DFT results

crystal, symmetry, case, functional, result
CoPdScSn, "F-43m, #216", -, r2SCAN + spin-orbit coupling, magnetocrystalline anisotropy constant 0.043 MJ/m³; magnetic anisotropy ΔE 0.018 meV per magnetic atom
InS3Y, "R-3, #148", -, r2SCAN, mean Y Bader volume 14.7 Å³; mean In Bader volume 15.6 Å³; mean S Bader volume 29.6 Å³
Cs2ReO2S2, C2/c, -, HSE06, computed smallest valence-to-conduction band separation at the same k-point 1.77 eV
rutile O2Ta, "P4_2/mnm, #136", "plane: (0 0 1), along: 1 0 0", r2SCAN, (001)[100] ideal shear strength 17.9 GPa; critical shear strain γ_c at peak stress 18 %
In3MgSr, "I-4m2, #119", -, WC, atomic volume 27.6 Å^3/atom
C18H10Cl2N4O4, "P-1, #2", -, r2SCAN+rVV10, energy separation between the two highest valence bands 0.14 eV
Sc6O4Se5, C2/m, (40-1) surface, r2SCAN+rVV10, surface energy 0.73 J/m^2
Rb2C3O3N3H, Cmcm, -, r2SCAN, energy separation between the two highest valence bands 0.00 eV
Cu4K2S9Sc4, "C2/m, #12", -, r2SCAN, closest Cu–S contact distance 2.28 Å; closest Sc–S contact distance 2.55 Å; closest K–S contact distance 3.10 Å
Au3NiZn6, "P2_1/m, #11", -, r2SCAN, Fermi-level density of states g(E_F) in the presence of SOC 0.30 per eV per atom
Sr6HfSe8, Fm-3m, -, r2SCAN, net magnetization 0.00 Bohr magnetons per atom
Ba2NiO6W, "Fm-3m, #225", -, r2SCAN+U, "computed change in the smallest direct energy gap per unit volumetric strain -2.27 eV; normalized volume derivative of the magnetic moment, (V/M)(dM/dV) -0.03; bulk modulus 145 GPa"